DFT results

formula; symmetry; system; functional; calculated band gap [eV]
Li5NBr2; Immm; (010) surface, 14.9 Å film; HISS; 2.43